Computed values

With r2SCAN+rVV10, we obtain for P-3m1 CaZn2As2(0001) on F-43m InP(111)A, fit 2 an ideal work of separation of 1.01 J m⁻², a shortest nearest-neighbor distance across the interface of 2.51 Å and an interfacial dipole shift of 0.514 eV.

With r2SCAN+rVV10, we obtain for rock salt-type NbC(110) covered by In(101) an ideal work of separation of 2.37 J m⁻², an adhesion energy Wad (capped at twice the metal's surface energy) of 1.03 J m⁻², a Young contact angle θY of 0 deg and a separation between the metal and substrate slabs of 2.21 Å.

Calculations on Y2SiO5(11-1)/BaCu2S2(001) with r2SCAN+rVV10 yield an ideal work of separation of 1.32 J m⁻², a shortest nearest-neighbor distance across the interface of 2.10 Å and an interfacial dipole shift of -0.21 eV.

Calculations on Fm-3m Pt(110) on Fm-3m CdO(100), fit 2 with r2SCAN+rVV10 (remark: this method failed a lab check: work of separation) yield an ideal work of separation of 1.70 J m⁻².

With r2SCAN+rVV10, we obtain for AlInN2(100) [wurtzite (11-20)]/CuBSe2(101) an ideal work of separation of 1.37 J m⁻², a shortest nearest-neighbor distance across the interface of 1.85 Å and an interfacial dipole shift of -0.42 eV.

With r2SCAN+rVV10, we obtain for Pnma NdScO3(101) on Fd-3m Ge(100), fit 3 an ideal work of separation of 1.57 J m⁻², a shortest nearest-neighbor distance across the interface of 1.84 Å and an interfacial dipole shift of -1.81 eV.

Calculations on rhombohedral Ga2O3(01-12)/BaSb2O6(10-11) with r2SCAN+rVV10 yield an ideal work of separation of 1.52 J m⁻², a shortest nearest-neighbor distance across the interface of 1.87 Å and an interfacial dipole shift of -0.10 eV.

Calculations on NiSi2(111)/TaSe3(001) with r2SCAN+rVV10 yield an ideal work of separation of 0.701 J m⁻², a shortest nearest-neighbor distance across the interface of 2.35 Å and a work function difference (NiSi2 minus TaSe3) of -0.886 eV.

With r2SCAN+rVV10, we obtain for I4/mcm Ba3TiS5(001) on Pm-3m SrTiO3(100) an ideal work of separation of 1.11 J m⁻², a shortest nearest-neighbor distance across the interface of 2.25 Å and an interfacial dipole shift of -1.41 eV.

With r2SCAN+rVV10, we obtain for Al(111)/PbSb2O6(10-11) (remark: this method failed a lab check: work of separation) an ideal work of separation of 1.99 J m⁻².

With r2SCAN+rVV10, we obtain for Li2Te(111)/Bi4Te3(10-14) an ideal work of separation of 0.338 J m⁻², a shortest nearest-neighbor distance across the interface of 2.89 Å and an interfacial dipole shift of -0.783 eV.

Calculations on Zr2N2S(0001)/MoSe2(0001) with r2SCAN+rVV10 yield an ideal work of separation of 0.381 J m⁻², a shortest nearest-neighbor distance across the interface of 3.09 Å and an interfacial dipole shift of 0.0591 eV.

Calculations on hexagonal NbN(10-10)/Nb(100) with r2SCAN+rVV10 yield an ideal work of separation of 3.84 J m⁻², a shortest nearest-neighbor distance across the interface of 2.04 Å and a work function difference (NbN minus Nb) of 1.85 eV.

With r2SCAN+rVV10, we obtain for CuAlSe2(110)/rhombohedral InSe(0001) an ideal work of separation of 0.18 J m⁻², a shortest nearest-neighbor distance across the interface of 3.51 Å and an interfacial dipole shift of -0.04 eV.

Calculations on tetragonal GeO2(110)/rhombohedral BaTiO3(11-20) with r2SCAN+rVV10 yield an ideal work of separation of 0.724 J m⁻², a shortest nearest-neighbor distance across the interface of 1.77 Å and an interfacial dipole shift of 1.88 eV.

Calculations on Fm-3m Li2O(111) on R-3m CuRhO2(10-11) with r2SCAN+rVV10 yield an ideal work of separation of 1.00 J m⁻², a shortest nearest-neighbor distance across the interface of 1.87 Å and an interfacial dipole shift of -2.46 eV.

With r2SCAN+rVV10, we obtain for YSi(001)/Ru5Si3(110) an ideal work of separation of 3.51 J m⁻², a shortest nearest-neighbor distance across the interface of 2.33 Å and a work function difference (YSi minus Ru5Si3) of -1.66 eV.

With r2SCAN+rVV10, we obtain for ScAl3(110)/CuRhO2(01-12) (remark: this method failed a lab check: work of separation) an ideal work of separation of 3.12 J m⁻².

With r2SCAN+rVV10, we obtain for Sb2Te(0001)/AlNbO4(001) (remark: this method failed a lab check: work of separation) an ideal work of separation of 0.29 J m⁻².

Calculations on Im-3m Fe(100) on Pm-3m MgPd(100) with r2SCAN+rVV10 yield an ideal work of separation of 3.37 J m⁻², a shortest nearest-neighbor distance across the interface of 2.52 Å and a work function difference (Fe minus MgPd) of -0.72 eV.

Calculations on P4/mmm CoPt(100) on F-43m SiC(110) with r2SCAN+rVV10 (remark: this method failed a lab check: work of separation) yield an ideal work of separation of 3.44 J m⁻².

Calculations on I4mm BaSrTi2O6(110) [perovskite (100)] on I-42m Cu2HgGeS4(001) with r2SCAN+rVV10 yield an ideal work of separation of 0.87 J m⁻², a shortest nearest-neighbor distance across the interface of 1.93 Å and an interfacial dipole shift of 0.31 eV.

Calculations on B6P(01-12)/AlP(110) with r2SCAN+rVV10 yield an ideal work of separation of 2.32 J m⁻², a shortest nearest-neighbor distance across the interface of 1.94 Å and an interfacial dipole shift of 0.16 eV.

Calculations on cubic SrZrO3(100)/TiNiSn(100), coincidence cell 2 with r2SCAN+rVV10 yield an ideal work of separation of 1.75 J m⁻², a shortest nearest-neighbor distance across the interface of 1.92 Å and an interfacial dipole shift of -1.40 eV.